r²SCAN+rVV10 predicts that monoclinic C17H20N2 (P2_1, monoclinic) has a Bader volume averaged over C sites of 10.3 Å3, a Bader volume averaged over H sites of 6.6 Å3 and a Bader volume averaged over N sites of 13.3 Å3.

r²SCAN gives orthorhombic Ba2Zn3 (Cmce, orthorhombic) a Bader volume averaged over Ba sites of 30.7 Å3 and a Bader volume averaged over Zn sites of 26.5 Å3.

r²SCAN gives hexagonal Ac3AlVS7 (P6_3, hexagonal) a Bader volume averaged over Al sites of 4.9 Å3, a Bader volume averaged over Ac sites of 24.2 Å3, a Bader volume averaged over V sites of 11.1 Å3 and a Bader volume averaged over S sites of 29.5 Å3.

r²SCAN+rVV10 gives triclinic C15H18N2O2S (P-1, triclinic) a Bader volume averaged over C sites of 9.2 Å3, a Bader volume averaged over H sites of 6.2 Å3, a Bader volume averaged over O sites of 15.2 Å3, a Bader volume averaged over N sites of 13.5 Å3 and a Bader volume averaged over S sites of 31.4 Å3.

r²SCAN gives rhombohedral Sr6CaHf(BO3)6 (R-3, rhombohedral) a Bader volume averaged over Sr sites of 16.6 Å3, a Bader volume averaged over Ca sites of 11.8 Å3, a Bader volume averaged over Hf sites of 9.7 Å3, a Bader volume averaged over B sites of 1.6 Å3 and a Bader volume averaged over O sites of 15.4 Å3.

r²SCAN gives monoclinic Cu3Sb(PO4)4 (Pm, monoclinic) a Bader volume averaged over Cu sites of 8.9 Å3, a Bader volume averaged over Sb sites of 9.3 Å3, a Bader volume averaged over P sites of 2.8 Å3 and a Bader volume averaged over O sites of 14.0 Å3.

r²SCAN predicts that cubic HfRhPdCu (F-43m, cubic) has a Bader volume averaged over Hf sites of 12.3 Å3, a Bader volume averaged over Rh sites of 18.3 Å3, a Bader volume averaged over Pd sites of 17.6 Å3 and a Bader volume averaged over Cu sites of 12.3 Å3.

r²SCAN+rVV10 gives Hg2ReO5(OH) (Cm) a Bader volume averaged over Hg sites of 21.7 Å3, a Bader volume averaged over Re sites of 10.8 Å3, a Bader volume averaged over O sites of 15.5 Å3 and a Bader volume averaged over H sites of 1.4 Å3.

r²SCAN predicts that orthorhombic TiNi6Al5 (Immm, orthorhombic) has a Bader volume averaged over Ti sites of 9.0 Å3, a Bader volume averaged over Ni sites of 17.4 Å3 and a Bader volume averaged over Al sites of 6.2 Å3.

r²SCAN+rVV10 gives triclinic C13H9NO4 (P-1, triclinic) a Bader volume averaged over C sites of 9.6 Å3, a Bader volume averaged over H sites of 6.1 Å3, a Bader volume averaged over O sites of 15.0 Å3 and a Bader volume averaged over N sites of 6.9 Å3.

r²SCAN predicts that tetragonal SrIrAuGa2 (P4/nmm, tetragonal) has a Bader volume averaged over Sr sites of 18.0 Å3, a Bader volume averaged over Ir sites of 27.4 Å3, a Bader volume averaged over Au sites of 24.9 Å3 and a Bader volume averaged over Ga sites of 15.5 Å3.

r²SCAN gives orthorhombic TiPd8Sb2 (Immm, orthorhombic) a Bader volume averaged over Ti sites of 9.7 Å3, a Bader volume averaged over Pd sites of 17.0 Å3 and a Bader volume averaged over Sb sites of 17.9 Å3.

r²SCAN predicts that monoclinic Mg2RhGe2 (C2/m, monoclinic) has a Bader volume averaged over Mg sites of 6.5 Å3, a Bader volume averaged over Rh sites of 25.1 Å3 and a Bader volume averaged over Ge sites of 25.3 Å3.

r²SCAN+U gives Fr2TlCrF6 (Fm-3m) a Bader volume averaged over Fr sites of 37.5 Å3, a Bader volume averaged over Tl sites of 26.6 Å3, a Bader volume averaged over Cr sites of 7.5 Å3 and a Bader volume averaged over F sites of 14.8 Å3.

r²SCAN predicts that orthorhombic Zr3GeO (Cmcm, orthorhombic) has a Bader volume averaged over Zr sites of 16.3 Å3, a Bader volume averaged over Ge sites of 23.9 Å3 and a Bader volume averaged over O sites of 11.1 Å3.

r²SCAN predicts that AgMgF3 (Pnma) has a Bader volume averaged over Ag sites of 17.6 Å3, a Bader volume averaged over Mg sites of 4.4 Å3 and a Bader volume averaged over F sites of 12.5 Å3.

r²SCAN predicts that monoclinic IrV2S4 (C2/m, monoclinic) has a Bader volume averaged over Ir sites of 15.2 Å3, a Bader volume averaged over V sites of 9.8 Å3 and a Bader volume averaged over S sites of 19.7 Å3.

r²SCAN+rVV10 predicts that monoclinic N2O4 (nitrogen tetroxide) (P2_1/c, monoclinic) has a Bader volume averaged over N sites of 6.3 Å3 and a Bader volume averaged over O sites of 15.1 Å3.

r²SCAN+rVV10 gives monoclinic SeI2Cl6 (C2/c, monoclinic) a Bader volume averaged over Se sites of 16.4 Å3, a Bader volume averaged over I sites of 39.4 Å3 and a Bader volume averaged over Cl sites of 30.4 Å3.

r²SCAN+rVV10 gives K2MnU2Te6 (C2/m) a Bader volume averaged over K sites of 23.0 Å3, a Bader volume averaged over Mn sites of 14.7 Å3, a Bader volume averaged over U sites of 22.8 Å3 and a Bader volume averaged over Te sites of 48.2 Å3.

r²SCAN+rVV10 predicts that monoclinic Rb4Re6S13 (C2/c, monoclinic) has a Bader volume averaged over Rb sites of 28.1 Å3, a Bader volume averaged over Re sites of 13.3 Å3 and a Bader volume averaged over S sites of 27.3 Å3.

r²SCAN predicts that tetragonal Pt2AgIn (P4/mmm, tetragonal) has a Bader volume averaged over Pt sites of 18.9 Å3, a Bader volume averaged over Ag sites of 14.9 Å3 and a Bader volume averaged over In sites of 13.9 Å3.

r²SCAN gives tetragonal CaIr4P3 (P4/mmm, tetragonal) a Bader volume averaged over Ca sites of 11.8 Å3, a Bader volume averaged over Ir sites of 17.5 Å3 and a Bader volume averaged over P sites of 13.3 Å3.

r²SCAN predicts that ferruccite (sodium fluoroborate) has a Bader volume averaged over Na sites of 8.2 Å3, a Bader volume averaged over B sites of 1.0 Å3 and a Bader volume averaged over F sites of 15.1 Å3.

r²SCAN+rVV10 gives triclinic C20H18N4O4 (P-1, triclinic) a Bader volume averaged over C sites of 9.0 Å3, a Bader volume averaged over H sites of 6.0 Å3, a Bader volume averaged over O sites of 16.2 Å3 and a Bader volume averaged over N sites of 13.6 Å3.

r²SCAN+rVV10 predicts that monoclinic TiIrSe4 (C2/m, monoclinic) has a Bader volume averaged over Ti sites of 9.4 Å3, a Bader volume averaged over Ir sites of 16.9 Å3 and a Bader volume averaged over Se sites of 25.2 Å3.

r²SCAN predicts that tetragonal Sr2RhPt3As4 (P-4m2, tetragonal) has a Bader volume averaged over Sr sites of 17.7 Å3, a Bader volume averaged over Rh sites of 19.8 Å3, a Bader volume averaged over Pt sites of 22.7 Å3 and a Bader volume averaged over As sites of 18.6 Å3.

r²SCAN+rVV10 predicts that MgSnTe2 (R-3m) has a Bader volume averaged over Mg sites of 7.1 Å3, a Bader volume averaged over Sn sites of 25.1 Å3 and a Bader volume averaged over Te sites of 42.2 Å3.

r²SCAN predicts that tetragonal Ag8Zn (I4/mmm, tetragonal) has a Bader volume averaged over Ag sites of 17.4 Å3 and a Bader volume averaged over Zn sites of 13.6 Å3.

r²SCAN gives cubic Li2MgIn (Fm-3m, cubic) a Bader volume averaged over Li sites of 3.7 Å3, a Bader volume averaged over Mg sites of 13.3 Å3 and a Bader volume averaged over In sites of 53.6 Å3.

r²SCAN gives monoclinic Y2Co2Ga3 (C2/m, monoclinic) a Bader volume averaged over Y sites of 16.0 Å3, a Bader volume averaged over Co sites of 17.3 Å3 and a Bader volume averaged over Ga sites of 18.7 Å3.

r²SCAN+rVV10 gives monoclinic Cs2Dy2NpS6 (C2/m, monoclinic) a Bader volume averaged over Cs sites of 37.3 Å3, a Bader volume averaged over Dy sites of 15.8 Å3, a Bader volume averaged over Np sites of 19.1 Å3 and a Bader volume averaged over S sites of 32.9 Å3.